Crystal	Symmetry	Method	Computed electronic band gap of a single layer [eV]
CoMnSe4	P2/m, No. 10	r2SCAN+rVV10	0.00
Na2Pb2O3	C2/m, No. 12	hybrid DFT (HSE06)	3.62